Simulation summary

At the PET-OMat-S (machine-learned potential) level, TiTaW2 [#123] shows a lowest zone-centre optic mode frequency (negative when imaginary) of 102.5 cm⁻¹.
At the PBEsol level, Na3As-type Li3P shows a lowest zone-centre optic mode frequency (negative when imaginary) of 127.4 cm⁻¹, a directionally averaged lattice thermal conductivity κL at 300 K of 3.176 W/m·K, a lattice thermal conductivity perpendicular to the c axis at 300 K of 3.231 W/m·K, a lattice thermal conductivity in the c direction at 300 K of 3.068 W/m·K and an isotropic average of the lattice thermal conductivity tensor at 300 K in the absence of isotopic disorder of 3.196 W/m·K.